DFT results

Mn2SnF6 (space group P-31m), (11-20) surface, 11.1 Å film / LDA / maximum local spin moment 4.850 Bohr magnetons
MnHg2CdS4 (space group Cm) / TASK (remark: not the ground state) / maximum local spin moment 4.526 Bohr magnetons